We ran MACE-MPA-0 (machine-learned potential) on Zr8V (I4/mmm) and found that its lowest Γ-point phonon frequency excluding acoustic modes (imaginary reported as negative) is -48.71 cm^-1.

When intermetallic Zr2RuIn (P4/mmm) is calculated with r2SCAN meta-GGA, the lowest Γ-point phonon frequency excluding acoustic modes (imaginary reported as negative) is 75.97 cm^-1.

When the tungsten tantalum carbide WTa5C6 (C222) is calculated with DFT (PBEsol), the lowest Γ-point phonon frequency excluding acoustic modes (imaginary reported as negative) is 68.58 cm^-1.

We ran HSE06 hybrid DFT on InGa3P3As (Amm2) (-0.5% uniaxial strain along [001]) and found that its lowest Γ-point phonon frequency excluding acoustic modes (imaginary reported as negative) is 63.16 cm^-1.

We ran DFT (PBEsol) on intermetallic CaYPtGa (Amm2) and found that its lowest Γ-point phonon frequency excluding acoustic modes (imaginary reported as negative) is 90.40 cm^-1, its total EPC strength λ is 0.538 and its electron mean free path λ (300 K) is 3.245 nm.

We ran DFT (PBEsol) on ordered Cs0.5Rb0.5AuO2 (Amm2) (at p = 3 GPa) and found that its lowest Γ-point phonon frequency excluding acoustic modes (imaginary reported as negative) is 45.43 cm^-1.

We ran r2SCAN meta-GGA on Mn2CoGa (F-43m) (remark: doubtful: the run may have ended in a false, metastable or unconverged electronic or spin state) and found that its lowest Γ-point phonon frequency excluding acoustic modes (imaginary reported as negative) is 169.3 cm^-1.

When La6LuScO2 (Fm-3m) is calculated with DFT (PBEsol), the lowest Γ-point phonon frequency excluding acoustic modes (imaginary reported as negative) is 47.87 cm^-1.